DFT results

Crystal; Symmetry; Case; Functional; Remark; Result
Sr(NO3)2; Pa-3; neutral Sr vacancy, Sr-rich; DFT-r2SCAN; -; "unrelaxed formation energy 12.20 eV; change of net moment 2 μB"
La2NiBi; Pnma; neutral Bi vacancy, Bi-rich; r2SCAN+rVV10; -; "unrelaxed formation energy 3.72 eV; change of net moment 0.2 μB"
SrPdSi₃; I4mm, #107; neutral Pd vacancy defect (Vac_Pd), Pd-rich; DFT-r2SCAN; -; unrelaxed formation energy 3.13 eV
half-Heusler ScNiSb; F-43m; neutral Sb vacancy, Sb-rich; DFT-r2SCAN; ends as Ni on Sb's site beside a vacancy of Ni; "unrelaxed formation energy 5.58 eV; change of net moment 1 μB"